Calculated properties

As1 Li2 Se4 Tl1 in I-42m
functional: r2SCAN+rVV10
mean electron effective mass: 0.99 electron masses

Ge4 Pb3 Sn1 Te8 in Cm
functional: derived from perturbation theory for the dielectric response (r2SCAN)
largest principal refractive index: 5.82
mean Born charge of Ge: 5.97 e

Al1 Hf3 Pd1 Pt2 Zn2 in Amm2
functional: DFT-r2SCAN
unscreened plasma energy of free electrons: 3.88 eV
least unscreened plasma energy over polarisations: 2.14 eV
lowest plasmon: 15.26 eV
sunlight absorbed by an opaque piece: 45 %
daylight through a 10 nm film: 17 %
width of hyperbolic range: 0.00 eV

KLiHgSe2 in C2/m
functional: r2SCAN+rVV10
electron mass (along b): 0.12 m_e
electron mass (along [101]): 0.19 m_e
electron mass (at 20° from [10−1]): 0.44 m_e